DFT results

orthorhombic AgAl3Au2In (space group Amm2); HSEsol; unit cell volume 489.7 Å³; number of atoms in the cell 28; volume per atom 17.49 Å³
monoclinic AsNOSi2 (space group P21); LAK; conventional cell volume (Z = 2) 157.7 Å³; volume per atom 15.77 Å³